Simulation summary

* AgZn2GaTe4 [I-42m], interstitial H: the study of a defect in DD-RSH-CAM (with r²SCAN's lattice and size correction) donor level below the CBM (DD-RSH-CAM) 0.96 eV, DD-RSH-CAM acceptor ionisation energy of the defect, measured from the valence band edge 1.11 eV, depth of the deepest CTL from the closest band edge (DD-RSH-CAM functional) 0.96 eV, formation energy of interstitial H⁺ with the Fermi level at the valence band maximum (DD-RSH-CAM, H2 gas reference) 0.96 eV
* ZrOSe [P213], N on O's site: the study of a defect in DD-RSH-CAM (with r²SCAN's lattice and size correction) donor level below the CBM (DD-RSH-CAM) 2.46 eV, DD-RSH-CAM acceptor ionisation energy of the defect, measured from the valence band edge 0.66 eV, depth of the deepest CTL from the closest band edge (DD-RSH-CAM functional) 0.66 eV